DFT results

We ran r2SCAN+rVV10 on aluminum thiophosphate (AlPS4) (P2_1/c, #14) and found that its calculated band gap is 2.7 eV.
We ran r2SCAN+U on Tl3UF7 (Cm, #8) and found that its magnetization M is 0.2 μB/atom.
When TiHf2TaSi4 (Pmmm, #47) is calculated with r²SCAN, the a is 3.721 Å, the lattice parameter b is 4.623 Å, the c is 7.537 Å, the D_calc is 8.941 g/cc, the average distance from each atom to its closest neighbor is 2.622 Å and the distance from hafnium to the closest atom in its first coordination shell is 2.689 Å.
We ran r²SCAN on Ru2Co3Ni (Pm) (at 1.5 GPa) and found that its electronic density of states near the Fermi level (within about 0.4 eV) is 1.027 states/eV per atom, its spin polarisation near the Fermi level is -27.08 % and its largest single-site spin moment (m_max) is 1.929 μB.